Calculated properties

formula	space group	theory	remark	result
HgZn₃Se₄	Cm, #8	DFT-PBEsol	-	volume of the conventional unit cell 383.2 Å³; number of atoms in the cell 16; volume per atom 23.95 Å³
HfPtSe4	P2/m	PBE+D3(BJ)	-	unit cell volume 134.3 Å³; number of atoms in the cell 6
LiLaSe2	R-3m	DFT-r2SCAN	-	unit-cell volume (hexagonal axes) 313.3 Å³; number of atoms in the cell 12; volume per atom 26.11 Å³
K₃MnU₂Se₆	C2/m, #12	r2SCAN+rVV10	-	unit cell volume 684.2 Å³; number of atoms in the cell 24
Ca₄MnFeN₄	Cm, #8	SOGGA	not the ground state	conventional cell volume 295.3 Å³; number of atoms in the cell 20
La3AlO6	P3m1	DFT-PBE	-	cell volume V 149.5 Å³; number of formula units Z 1
AuZn	P6₃/mmc, #194	PET-OMat-S (machine-learned potential)	-	cell volume V 77.00 Å³; number of formula units Z 2
Ir₂Pt₂Cu	P3̄m1, #164	DFT (LDA)	-	unit cell volume (Z = 1) 68.80 Å³; volume per atom 13.76 Å³
wurtzite InN	P6₃mc, #186	TPSS	-	unit cell volume 63.98 Å³; number of formula units Z 2; volume per atom 16.00 Å³
tetragonal Na3PS4	P-421c	r2SCAN+rVV10	-	volume of the conventional unit cell 332.8 Å³; number of atoms in the cell 16
Ni	Fm3̄m, #225	MEAM (force field)	-	cell volume V 43.67 Å³; number of atoms in the cell 4
fcc Al	-	EAM (force field)	-	cell volume 66.44 Å³; number of atoms in the cell 4